First-principles data

Zr3Fe2Pd2As4 (space group Pm) was studied in DFT-r2SCAN, where its shear modulus equals 60.4 GPa, its Young's modulus (Y) equals 156 GPa, its Poisson's ratio equals 0.29, its calculated density equals 7.70 g cm⁻³, its bulk modulus (K) equals 121 GPa and its universal anisotropy index A^U equals 0.22.
Within r²SCAN+rVV10, trigonal KTbSnCl6 (space group P-31c, no. 163) (remark: 4f levels left out) is found to have a theoretical band gap Eg of 4.24 eV.
orthorhombic rubidium dysprosium double sulfate (space group Pnna, no. 52) was studied in DFT-r2SCAN, where its phonon free energy Fph(50 K) equals 88 meV per atom, its phonon free energy Fph(100 K) equals 86 meV per atom, its phonon free energy Fph(200 K) equals 76 meV per atom, its phonon free energy Fph(298 K) equals 58 meV per atom, its phonon free energy Fph(600 K) equals -26 meV per atom and its phonon free energy Fph(1000 K) equals -189 meV per atom.
TaOBrCl2 (space group C2/m) was studied in r²SCAN+rVV10, where its valence-band separation Ev1 − Ev2 equals 0.02 eV.
amorphous Be1O0.61N0.26 on InGaSb2 was studied in r²SCAN with hybrid band edges (remark: a learned potential made the glass; this method failed its lab check), where its CBO (Be1O0.61N0.26 relative to InGaSb2) equals 3.756 eV and its VBO (hole barrier) equals 2.709 eV.
Within DFT-r2SCAN, tetragonal Zr3ReOsSi2 (space group I4_1md, no. 109) is found to have a calculated density of 9.80 g cm⁻³, an energy above the convex hull of competing phases of 344 meV per atom, an E_coh per atom of 6.49 eV atom⁻¹ and a Fermi-level density of states of 0.45 per eV per atom.
Within DFT-r2SCAN, rhombohedral Ca3ScRhO6 (space group R-3c, no. 167) (300 K) is found to have an a-axis lattice thermal conductivity of a single 100 nm grain of 3.1 W/m·K, an intragrain lattice thermal conductivity along b for a grain size of 100 nm of 3.1 W/m·K and a lattice thermal conductivity along the c axis within a single 100 nm grain of 6.2 W/m·K.
Within DFT-r2SCAN, Ba3Nb16O23 (space group Cmmm) is found to have a shear modulus of 107 GPa, a Young's modulus (Y) of 272 GPa, a Poisson's ratio of 0.27, a calculated density of 6.90 g cm⁻³, a bulk modulus (K) of 193 GPa and a universal anisotropy index A^U of 0.41.
Sb substituting for Si (site 2 of 2) in monoclinic silicon(IV) oxide (space group Cc, no. 9) (sublattice concentration 1/12) was studied in DFT-PBEsol, where its total magnetization of the cell equals 1 Bohr magnetons and its maximum local spin moment equals 0.198 Bohr magnetons.
rhombohedral Y2InN (space group R-3m, no. 166) was studied in DFT-PBEsol, where its E_form equals -1.15 eV atom⁻¹.
Within DFT (LDA), orthorhombic PbCd2Te3 (space group Imm2, no. 44) (remark: doubtful) is found to have a hole eff. mass (directional harmonic avg.) of 0.471 m_0.
monoclinic Pt6BBi2 (space group C2/m, no. 12) was studied in DFT-r2SCAN, where its n(Bi 6p) per atom summed over filled states equals 2.8 and its Bi 6p-band center vs. EF (occupied states) equals -4.90 eV.
Na2FeN2 (space group Ibam) was studied in DFT-r2SCAN, where its electric field gradient Vzz at Na equals 1.78 ×10²¹ V/m², its asymmetry parameter η of the Na EFG tensor equals 0.94, its absolute value of eQV_zz/h at the sodium nucleus equals 4.48 MHz, its position of the highest-frequency peak in the sodium NQR spectrum equals 2.54 MHz, its electric field gradient Vzz at Fe equals 1.57 ×10²¹ V/m² and its asymmetry parameter η of the Fe EFG tensor equals 0.79.
CsRbHfO3 (space group Cmcm) was studied in DFT-r2SCAN, where its conduction-band effective mass equals 0.44 m_0.
Within r²SCAN+rVV10, orthorhombic GePTe (space group Pnna, no. 52) is found to have a conduction-band effective mass of 0.68 m_0.
the GaAs/In0.3125Al0.6875As0.3125P0.6875 heterojunction, pseudomorphic on GaAs(001) was studied in HSE06+SOC, where its Ev(GaAs) - Ev(In0.3125Al0.6875As0.3125P0.6875) equals 0.682 eV, its theoretical bandgap of GaAs equals 1.304 eV and its theoretical bandgap of In0.3125Al0.6875As0.3125P0.6875 equals 2.042 eV.